DFT results

r2SCAN+rVV10 gives SnCdAg2Te4 (space group I-42m) (300 K) a lattice contribution to the thermal conductivity of 0.94 W/(m·K), a kL (no isotope scattering) of 0.94 W/(m·K), a κ_lat (grain size 100 nm) of 0.69 W/(m·K), a phononic thermal diffusivity of 0.77 mm²/s, a heat capacity at constant volume (Cv) of 1.21 MJ/(m³ K) and an anharmonic phonon linewidth as a percentage of phonon frequency (weighted by heat capacity) of 5.1.
r²SCAN gives TiNaSbO5 (space group C2/c) an electron mass 8° off the c-axis of 0.91 m₀, an effective electron mass in the b direction of 1.2 m₀ and a me* at 8° from the (100) plane normal of 2.5 m₀.
r²SCAN predicts that D0a Pt3Nb has an average frequency weighted by the Nb partial VDOS of 175 cm⁻¹ and an average frequency weighted by the Pt partial VDOS of 118 cm⁻¹.
r²SCAN predicts that InCuSc (space group Pmma) has a Sc 3d projected DOS at the Fermi level (states/eV per Sc atom) of 0.60, a Cu 3d projected DOS at the Fermi level (states/eV per Cu atom) of 0.062, an In 5s projected DOS at the Fermi level (states/eV per In atom) of 0.029 and an In 5p projected DOS at the Fermi level (states/eV per In atom) of 0.18.
r2SCAN with HSE06 band edges gives substitutional fluorine on the oxygen site (FO) in rock-salt barium monoxide (remark: further charges may be stable) a transition level ε(0/+) measured from the VBM of 3.32 eV and a transition level ε(0/+) measured down from the CBM of 0.00 eV.
r2SCAN+rVV10 gives TlSbO3 (space group P-31c) an in-plane (ab) hole effective mass of 0.97 m₀ and a mh* along c of 0.65 m₀.
r²SCAN predicts that crystalline MoZrC2 on amorphous HfO2 with 4.5 O/nm² between them (remark: a learned potential made the glass; this method failed its lab check) has a gate electrode EWF of 3.877 eV.
r²SCAN predicts that Hf2N (space group P42/mnm) has a plasma frequency ωp of 4.20 eV, an rms band velocity at the Fermi level of 5.11 ×10⁵ m/s, a ρλ of 14.6 ×10⁻¹⁶ Ω m², a minimum plasma frequency of 3.26 eV, a maximum plasma energy ħω_p of 5.64 eV and an electrical resistivity times electron mean free path (ρ·λ) for transport along the best axis of 8.16 ×10⁻¹⁶ Ω m².
r2SCAN with HSE06 band edges predicts that a missing magnesium atom (VMg) in ordered Mg0.75Hg0.25S (space group Pmn21) (at (0.25, 0.67, 0.0) on the 4b Wyckoff position) (remark: further charges may be stable) has a zero-phonon line for electron capture in charge state -1 of 1.46 eV, a relaxation energy for electron capture in charge state -1 of 0.70 eV, a ⟨ħω⟩ (e⁻ capture, initial q = -1) of 28 meV, a Huang–Rhys factor (lower bound) for electron capture in the -1 charge state of 25.2, a classical activation energy for non-radiative electron capture by a centre of charge -1 of 0.20 eV and an Eem (radiative e⁻ capture, initial charge -1) of 0.75 eV.
r²SCAN gives Ga2AgPd (space group Amm2) an enthalpy of formation of -0.31 eV per atom.
HSE06 gives Rh2FeGe (space group I4/mmm) a calculated energy gap of 0.00 eV.
r²SCAN gives Nb3Rh4Cu (space group Pmma) an unscreened Drude plasma energy of 3.31 eV, a smallest principal Drude plasma energy ħω_p of 3.12 eV, a lowest plasmon energy of 11.41 eV, a quasi-static Q_LSPR (−ε1/ε2) at 633 nm of 0.01, a solar absorptivity of the opaque material of 36 % and a visible light transmittance of a 10 nm film of 14 %.
r2SCAN+rVV10 gives Sn-119 Moessbauer spectrometry of SnCdRbBr6 (space group P-31c) an isomer shift (IS) at the Sn site relative to CaSnO3 or SnO2 of 2.84 mm/s, a quadrupole splitting ΔEQ of Sn of 0.02 mm/s, an electric field gradient Vzz at Sn of -0.30 ×10²¹ V/m² and an electric field gradient asymmetry η at the tin nucleus of 0.01.
r²SCAN gives orthorhombic Y2W3O12 (space group Pbcn) an electron Fröhlich coupling constant of 4.71, an electron polaron binding energy Ep of 276 meV, a Fröhlich α (holes) of 10.1 and an average ħω_LO of 55 meV.
r²SCAN predicts that Sn2V4CN (space group P-3m1) (remark: The state that began with all its spins parallel has moments of quite other sizes, and lies 58 meV per spin above this order in r2SCAN, which is far less than in the model. So its spins don't follow the model, and none of these values can be relied on) has a Néel temperature of 574 K, a T_MFA of 1150 K, a Weiss constant θ of -542 K and a spin wave (SW) bandwidth WSW of 492 meV.
r²SCAN gives a dilute Hf solute in Zr5SiSb3 (space group P63/mcm) (remark: it replaces Zr; with a chemical potential of -1.21 eV for the replaced atom) an E_sol relative to the pure solute element of -0.78 eV.